{"compound": "cadmium thiogermanate", "space_group": "#9", "method": "DFT-PBEsol", "conventional cell volume [Å³]": 1010, "number of atoms in the cell": 44}
{"compound": "bismuth zinc titanate", "space_group": "#6", "method": "r2SCAN+rVV10", "conventional cell volume (Z = 1) [Å³]": 135.6}
{"compound": "InTlSe", "space_group": "#12", "method": "PET-OMAD-S (machine-learned potential)", "conventional cell volume [Å³]": 343.1, "number of atoms in the cell": 12}
{"compound": "Nb3VS8", "space_group": "Imm2", "method": "r2SCAN+D3(BJ)", "conventional cell volume (24 atoms) [Å³]": 454.3}
{"compound": "ZnMg3Se4", "space_group": "#166", "method": "DFT-PBEsol", "conventional cell volume (hexagonal axes) [Å³]": 474.2, "number of atoms in the cell": 24}
{"compound": "Ti2YScO6", "space_group": "P3m1", "method": "MACE-MPA-0 (machine-learned potential)", "conventional cell volume (10 atoms) [Å³]": 110.7}
{"compound": "Ni4Re", "space_group": "#87", "method": "DFT-PBE", "conventional cell volume [Å³]": 115.3, "number of formula units Z": 2, "volume per atom [Å³]": 11.53}
{"compound": "Fr3AlH6", "space_group": "Fm-3m", "method": "DFT-r2SCAN", "conventional cell volume (Z = 4) [Å³]": 825.6}